Compound & Symmetry & Method & Total magnetic moment per atom [μ_B/atom] \\
\hline
K2Pb(CO3)2 & R-3m, #166 & r2SCAN & 0.00 \\